DFT results

Task: estimate the r2SCAN+rVV10 result for orthorhombic MnGaSe3 in Cmc2_1, #36 (at a temperature of 300 K) (remark: metallic, and in good metals electrons carry most of the heat; the lattice part leaves out scattering by electrons, so may be too high).
Answer: a-axis lattice thermal conductivity 6.0 W m⁻¹ K⁻¹, lattice contribution to the b-axis thermal conductivity 0.67 W m⁻¹ K⁻¹ and c-axis phonon thermal conductivity kph 4.6 W m⁻¹ K⁻¹

Q: What does r2SCAN+rVV10 give for monoclinic Cu2As2Se5 in C2/m, #12 (at a temperature of 300 K) (remark: metallic, and in good metals electrons carry most of the heat; the lattice part leaves out scattering by electrons, so may be too high)?
A: The lattice thermal conductivity is 1.1 W m⁻¹ K⁻¹, the isotope-pure lattice thermal conductivity (LTC) is 1.1 W m⁻¹ K⁻¹, the lattice thermal conductivity including grain-boundary scattering (100 nm grains) is 0.92 W m⁻¹ K⁻¹, the lattice heat diffusivity is 0.64 mm²/s, the constant-volume heat capacity is 1.72 MJ/(m³ K) and the anharmonic phonon line width in % of frequency (heat-capacity-weighted average) is 6.7.

Q: What does r2SCAN+rVV10 give for monoclinic AgZnInTe3 in Cm, #8 (at a temperature of 300 K)?
A: The a-axis lattice thermal conductivity is 2.2 W m⁻¹ K⁻¹, the lattice contribution to the b-axis thermal conductivity is 2.6 W m⁻¹ K⁻¹ and the c-axis phonon thermal conductivity kph is 2.1 W m⁻¹ K⁻¹.

Q: What does DFT (r2SCAN) give for cubic Zr3N4 (zirconium(IV) nitride) in Fd-3m, #227 (at a temperature of 600 K)?
A: The lattice thermal conductivity is 4.5 W m⁻¹ K⁻¹, the isotope-pure lattice thermal conductivity (LTC) is 4.5 W m⁻¹ K⁻¹, the lattice thermal conductivity including grain-boundary scattering (100 nm grains) is 3.3 W m⁻¹ K⁻¹, the lattice heat diffusivity is 1.6 mm²/s, the constant-volume heat capacity is 2.82 MJ/(m³ K) and the anharmonic phonon line width in % of frequency (heat-capacity-weighted average) is 6.8.

Q: What does DFT (r2SCAN) give for gray tin (tin) (at a temperature of 600 K)?
A: The lattice thermal conductivity is 9.9 W m⁻¹ K⁻¹, the isotope-pure lattice thermal conductivity (LTC) is 10 W m⁻¹ K⁻¹, the lattice thermal conductivity including grain-boundary scattering (100 nm grains) is 4.0 W m⁻¹ K⁻¹, the lattice heat diffusivity is 8.5 mm²/s, the constant-volume heat capacity is 1.16 MJ/(m³ K) and the anharmonic phonon line width in % of frequency (heat-capacity-weighted average) is 1.8.

Q: What does DFT (r2SCAN) give for hexagonal Nd3NiAlS7 in P6_3, #173 (at a temperature of 600 K)?
A: The a-axis lattice thermal conductivity is 0.84 W m⁻¹ K⁻¹, the lattice contribution to the b-axis thermal conductivity is 0.84 W m⁻¹ K⁻¹ and the c-axis phonon thermal conductivity kph is 1.3 W m⁻¹ K⁻¹.

Task: estimate the DFT (r2SCAN) result for δ-yttrium pyrosilicate in Pnma, #62 (at a temperature of 600 K).
Answer: lattice thermal conductivity 3.1 W m⁻¹ K⁻¹, isotope-pure lattice thermal conductivity (LTC) 3.1 W m⁻¹ K⁻¹, lattice thermal conductivity including grain-boundary scattering (100 nm grains) 2.5 W m⁻¹ K⁻¹, lattice heat diffusivity 1.1 mm²/s, constant-volume heat capacity 2.87 MJ/(m³ K) and anharmonic phonon line width in % of frequency (heat-capacity-weighted average) 3.2

Task: estimate the DFT (r2SCAN) result for monoclinic DyNbO4 (dysprosium niobate) in C2/c, #15 (at a temperature of 300 K).
Answer: lattice thermal conductivity 5.0 W m⁻¹ K⁻¹, isotope-pure lattice thermal conductivity (LTC) 5.0 W m⁻¹ K⁻¹, lattice thermal conductivity including grain-boundary scattering (100 nm grains) 3.7 W m⁻¹ K⁻¹, lattice heat diffusivity 1.9 mm²/s, constant-volume heat capacity 2.57 MJ/(m³ K) and anharmonic phonon line width in % of frequency (heat-capacity-weighted average) 2.4

Q: What does DFT (r2SCAN) give for rhombohedral SrIn2SnO6 in R-3, #148 (at a temperature of 300 K)?
A: The a-axis lattice thermal conductivity is 11 W m⁻¹ K⁻¹, the lattice contribution to the b-axis thermal conductivity is 11 W m⁻¹ K⁻¹ and the c-axis phonon thermal conductivity kph is 4.4 W m⁻¹ K⁻¹.

Task: estimate the r2SCAN+U result for orthorhombic Co2FeO4 (iron cobaltite) in Imma, #74 (at a temperature of 600 K).
Answer: a-axis lattice thermal conductivity 14 W m⁻¹ K⁻¹, lattice contribution to the b-axis thermal conductivity 13 W m⁻¹ K⁻¹ and c-axis phonon thermal conductivity kph 13 W m⁻¹ K⁻¹

Q: What does r2SCAN+U give for orthorhombic CuCoGaO4 in Imma, #74 (at a temperature of 300 K)?
A: The a-axis lattice thermal conductivity is 30 W m⁻¹ K⁻¹, the lattice contribution to the b-axis thermal conductivity is 29 W m⁻¹ K⁻¹ and the c-axis phonon thermal conductivity kph is 30 W m⁻¹ K⁻¹.

Q: What does DFT (r2SCAN) give for orthorhombic BiCu2O2(AsO4) in Pnma, #62 (at a temperature of 600 K)?
A: The lattice thermal conductivity is 1.6 W m⁻¹ K⁻¹, the isotope-pure lattice thermal conductivity (LTC) is 1.6 W m⁻¹ K⁻¹, the lattice thermal conductivity including grain-boundary scattering (100 nm grains) is 1.5 W m⁻¹ K⁻¹, the lattice heat diffusivity is 0.53 mm²/s, the constant-volume heat capacity is 3.09 MJ/(m³ K) and the anharmonic phonon line width in % of frequency (heat-capacity-weighted average) is 4.4.